ZnO (space group F-43m) by r²SCAN -> mean longitudinal optical phonon energy 69 meV
Ga4As3P (space group P-43m) by r²SCAN -> mean longitudinal optical phonon energy 39 meV
rhombohedral PtBi<sub>2</sub>CaO<sub>6</sub> (space group R3) by r²SCAN -> mean longitudinal optical phonon energy 38 meV
tetragonal red copper oxide (space group I4<sub>1</sub>/amd) by r²SCAN -> mean longitudinal optical phonon energy 32 meV
tetragonal InLa<sub>5</sub>Se<sub>8</sub> (space group I-4) by r2SCAN+rVV10 and r2SCAN -> mean longitudinal optical phonon energy 22 meV
hexagonal CuMg<sub>2</sub>Ba<sub>2</sub>P<sub>3</sub> (space group P6<sub>3</sub>/mmc) by r²SCAN -> mean longitudinal optical phonon energy 31 meV
trigonal Ca<sub>2</sub>BaO<sub>3</sub> (space group P-3m1) by r²SCAN -> mean longitudinal optical phonon energy 59 meV
1M-K<sub>3</sub>CoC<sub>6</sub>N<sub>6</sub> by r²SCAN -> mean longitudinal optical phonon energy 19 meV
Ba2ScSbO6 (space group Fm-3m) by r²SCAN -> mean longitudinal optical phonon energy 66 meV